HSE06 predicts that Mg30MnAlO32 (P4/mmm) has a calculated energy gap of 0.38 eV. HSE06 predicts that In$_7$P$_2$As$_3$Sb$_2$ (R3m, rhombohedral) (+0.5% [0001] uniaxial strain) has a calculated energy gap of 0.00 eV. PBEsol predicts that Ti$_2$CuAl$_4$ (R$\bar{3}$m, rhombohedral) (using the Pt$_2$CuAl$_4$ cell parameters) has a calculated energy gap of 0.00 eV. HSE06 predicts that GeSeBr (C2/m, monoclinic) has a calculated energy gap of 2.21 eV. r2SCANh predicts that BeCdSi$_2$As$_4$ (I$\bar{4}$, tetragonal) has a calculated energy gap of 1.93 eV. mBEEF gives Ga$_3$Al$_2$P$_3$Sb$_2$ (Imm2, orthorhombic) (biaxial ε$_∥$ = -2%, (001) plane) a calculated energy gap of 0.51 eV. HSE06 predicts that Mn$_3$Al$_4$Si$_2$ (C2, monoclinic) has a calculated energy gap of 0.00 eV. SCC-DFTB+LJ (tight binding) gives C28H16N2 (C2/c) (at 1.5 GPa) a calculated energy gap of 1.87 eV. HSE06 gives SrMgSn$_2$ (Pnma, orthorhombic) a calculated energy gap of 0.00 eV. HSE06 gives InAs3O6 (P-1) a calculated energy gap of 4.36 eV. HSE06 gives EuTe (Pm$\bar{3}$m, cubic) a calculated energy gap of 0.00 eV. In experiments on EuTe (Fm-3m), the band gap is 2.06 eV (1.7 K, 4f-5d, optical spectroscopy). PBEsol gives a (100)-oriented surface of Cs$_2$PtF$_4$Cl$_2$ (I4/mmm, tetragonal) (7.0 Å thick layer) a calculated energy gap of 2.12 eV.